First-principles data

Crystal, Space group, Method, Remark, Cell volume (8 atoms) [Å³], Volume per atom [Å³]
KAgC₂, P4₂/mmc, DFT-PBEsol, doubtful: two programs disagree under PBEsol, 191.7, 23.96